{"compound": "Zr3SeS", "space_group": "Cmcm, orthorhombic", "method": "HSE06", "ΔE_f [eV/atom]": -1.29}
{"compound": "Pb2OsO6", "space_group": "P21/c", "method": "r2SCAN", "lead 6s density of states at the Fermi energy per eV per lead atom": 0.001, "lead 6p density of states at the Fermi energy per eV per lead atom": 0.004, "osmium 5d density of states at the Fermi energy per eV per osmium atom": 0.035, "oxygen 2p density of states at the Fermi energy per eV per oxygen atom": 0.004}
{"compound": "CdHgSe2", "space_group": "I-42d", "method": "PBEsol", "ΔE_f [eV/atom]": -0.38}
{"compound": "MnAlSi", "space_group": "I4mm, tetragonal", "system": "In at the Si position, growth conditions giving the lowest defect formation energy", "method": "r2SCAN with HSE06 band edges", "E_form at the VBM (q = 0) [eV]": 3.35, "E_form at the VBM (q = -1) [eV]": 3.36}